Calculated properties

According to DFT-PBEsol, Al2IrRu3Ti2 (P4/mmm, no. 123) has a lowest optical phonon at the zone centre (negative if imaginary) of 79.57 cm⁻¹, a resistivity from phonons at 300 K (in the basal plane) of 7.363 μΩ cm, a resistivity from phonons at 300 K (along c) of 9.856 μΩ cm, an electron-phonon coupling constant λ of 0.159 and an electrons' mean free path at 300 K of 20.81 nm.
According to DFT-PBEsol, WAlB4 (P6/mmm) has a lowest optical phonon at the zone centre (negative if imaginary) of 118.9 cm⁻¹.